Calculated properties

r2SCAN+rVV10 gives H6 N4 Ni1 O4 (space group C2/m) (P = 2 GPa) a longest Ni bond length in the first coordination shell of 1.887 Å and a volumetric strain of -11.30 %.